At the DFT-r2SCAN level, Sc₄IrAg₃ [R3̄m] shows a plasma frequency of 4.16 eV, a rms Fermi velocity of 4.18 ×10⁵ m/s, a resistivity times mean free path of 12.9 ×10⁻¹⁶ Ω m², a lowest plasma frequency of 3.82 eV, a highest plasma frequency of 4.32 eV and a resistivity times mean free path along best axis of 12.0 ×10⁻¹⁶ Ω m².

According to DFT-r2SCAN, Pb₂(SO₄)F₂ [C2/c] has an energy of formation of -1.9 eV per atom.

At the DFT-r2SCAN level, a (101̄1)-oriented surface of CaIn₂P₂ [P6₃/mmc] (half a layer of CaIn₂ termination above In) shows an outer atoms move out from slab middle (In) of -0.46 Å and an outer atoms move out from slab middle (Ca) of -0.26 Å.

According to r2SCAN+rVV10, CaSb₂Te₄ [R3̄m] has a mean on site force constant (Ca) of 67 N/m, a mean on site force constant (Sb) of 71 N/m and a mean on site force constant (Te) of 68 N/m.

At the DFT-HSE06 level, C₁₀H₈ClN₃O₄ [P1̄] shows a computed least direct gap of 2.63 eV and a computed band gap with spin-orbit coupling of 2.62 eV.

At the DFT-r2SCAN level, LiIO₄ [P2₁/c] shows a field gradient Vzz (Li) of 0.05 ×10²¹ V/m², a field gradient's asymmetry (Li) of 0.34, a quadrupole coupling size (Li) of 0.049 MHz, a highest NQR line (Li) of 0.025 MHz, a field gradient Vzz (I) of -3.28 ×10²¹ V/m² and a field gradient's asymmetry (I) of 0.68.

According to r2SCAN+U, NiScAlO₄ [Imma] has a net moment of 0.0 μB per atom.

At the DFT-HSE06 level, a random alloy of ZnSn0.625Si0.375As2 [I-42d] shows a computed band gap with spin-orbit coupling of 1.12 eV.

According to r2SCAN with HSE06 band edges, thulium substituting for zinc in chalcopyrite ZnSiP₂ (at the chemical potential limit most favorable to the defect) (remark: further charges may be stable) has a formation energy with Fermi level at valence band top (charge +1) of 1.08 eV, a formation energy with Fermi level at valence band top (charge 0) of 2.97 eV and a formation energy with Fermi level at valence band top (charge -1) of 5.37 eV.

At the r2SCAN+rVV10 level, Cs₂Ce₂S₅ [Cmce] shows an energy above hull of 24 meV/atom, a cohesive energy of 4.75 eV/atom and a density of 4.68 g/cm³.

At the PET-OMat-S (machine-learned potential) level, Sc₃Zr₃MnSb₂ [P6̄2m] shows an elastic constant C44 of 53.43 GPa and a Poisson's ratio (Hill average) of 0.306.

At the DFT-r2SCAN level, Y₂Pd₂In [P4/mbm] shows a mean Bader charge (Y) of 1.68 e, a mean Bader charge (Pd) of -1.41 e and a mean Bader charge (In) of -0.55 e.

According to DFT-r2SCAN, YAuOTe [P4/nmm] has a mean Bader charge (Y) of 2.13 e, a mean Bader charge (Au) of -0.05 e, a mean Bader charge (O) of -1.44 e and a mean Bader charge (Te) of -0.64 e.

At the DFT-r2SCAN level, Y2Cu2Sn3 [Cmcm] shows a states at Fermi level with spin-orbit coupling of 0.29 per eV per atom.

At the DFT-r2SCAN level, tin-119 Mössbauer spectra of AuRhSnSe₃ [Cmcm] shows an isomer shift against CaSnO3 or SnO2 (Sn) of 2.42 mm/s, a quadrupole splitting (Sn) of 1.12 mm/s, a field gradient Vzz (Sn) of -12.8 ×10²¹ V/m² and a field gradient's asymmetry (Sn) of 0.59.

According to DFT-r2SCAN, CuMnS2 [Pmma] has a colour CIELAB (L*) of 59, a colour CIELAB (a*) of 0.00, a colour CIELAB (b*) of -2 and a colour CIELAB (C*) of 2.